Calculated properties

Compound & Symmetry & Method & Remark & Result \\
\hline
Ni-Ag compound NiAg$_2$ & Fmmm & PBEsol & - & cell volume 173.9 Å³; number of formula units Z 4 \\
Mo-Pb compound MoPb$_2$ & P6$_2$22 & LDA & - & cell volume 189.2 Å³; number of formula units Z 3 \\
Pb3SnO & Pm-3m & LAK & - & cell volume 137.3 Å³; number of atoms in the cell 5 \\
Nb6Cr5Ni & Immm & HISS & - & cell volume (Z = 2) 346.9 Å³ \\
Hf$_2$Sb$_3$Te & P2$_1$/m & r²SCAN+rVV10 & - & cell volume (12 atoms) 291.8 Å³ \\
CuGaF2Cl2 & P4mm & PBE+D3(BJ) & doubtful & cell volume 117.3 Å³; number of formula units Z 1 \\
nickel rhodium silicide (NiRhSi$_4$) & P4/mmm & LDA & - & cell volume (Z = 1) 81.80 Å³; volume per atom 13.63 Å³ \\
Rb$_3$NbSeTe$_3$ & R3m & PET-OMat-S (machine-learned potential) & - & cell volume (hexagonal axes, 24 atoms) 1050 Å³; volume per atom 43.76 Å³ \\
C40 VSi$_2$ & - & MACE-MPA-0 (machine-learned potential) & - & cell volume 113.6 Å³; number of formula units Z 3; volume per atom 12.62 Å³ \\
K$_4$Cr$_4$Te$_7$Se & P3m1 & r²SCAN+rVV10 & - & cell volume 454.6 Å³; number of formula units Z 1; volume per atom 28.41 Å³ \\
La-Ag-Al compound La$_2$Ag$_3$Al & Cm & r²SCAN+SOC & - & cell volume (12 atoms) 290.4 Å³; volume per atom 24.20 Å³ \\
Ti-Co-Al compound TiCo$_6$Al$_6$ & Immm & r²SCAN & - & cell volume 336.7 Å³; number of atoms in the cell 26; volume per atom 12.95 Å³ \\